Within r2SCAN, KLiO in Pnma is found to have a NN Li–O separation of 1.86 angstrom and a NN K–O separation of 2.75 angstrom.

PdPbCsCl6 in C2 was studied in r2SCAN+rVV10, where its NN Pd–Cl separation equals 2.32 angstrom, its NN Pb–Cl separation equals 2.87 angstrom and its NN Cs–Cl separation equals 3.37 angstrom.

Ca2Fr3H7 in I4/mmm was studied in r2SCAN, where its NN Ca–H separation equals 2.28 angstrom and its NN Fr–H separation equals 3.26 angstrom.

Within r2SCAN, Rh5La2Si2 in P4/mmm is found to have a NN Rh–Si separation of 2.33 angstrom and a NN La–Rh separation of 2.96 angstrom.

NpY5N6 in C2/m was studied in r2SCAN, where its NN Np–N separation equals 2.40 angstrom and its NN Y–N separation equals 2.44 angstrom.

Within r2SCAN+rVV10, SnGa2I6 in R3 is found to have a minimum Ga–Ga interatomic distance of 2.38 angstrom, a NN Ga–I separation of 2.61 angstrom and a NN Sn–I separation of 3.22 angstrom.

NpO5S in C2/c was studied in r2SCAN, where its NN S–O separation equals 1.47 angstrom and its NN Np–O separation equals 2.07 angstrom.

Within r2SCAN+rVV10, PuLa2Na3S6 in C2/m is found to have a NN Pu–S separation of 2.82 angstrom, a NN La–S separation of 2.88 angstrom and a NN Na–S separation of 2.93 angstrom.

CeRbSe2 in P63/mmc was studied in r2SCAN+rVV10, where its NN Ce–Se separation equals 3.00 angstrom and its NN Rb–Se separation equals 3.45 angstrom.

La3LiGeS7 in P63 was studied in r2SCAN, where its NN Ge–S separation equals 2.18 angstrom, its NN Li–S separation equals 2.62 angstrom and its NN La–S separation equals 2.88 angstrom.

Within r2SCAN, Sn2RhSr in Cmcm is found to have a NN Rh–Sn separation of 2.74 angstrom and a NN Sr–Rh separation of 3.19 angstrom.

Within r2SCAN+U, Co2Mg3O7 in Cmc21 is found to have a NN Co–O separation of 1.84 angstrom and a NN Mg–O separation of 1.99 angstrom.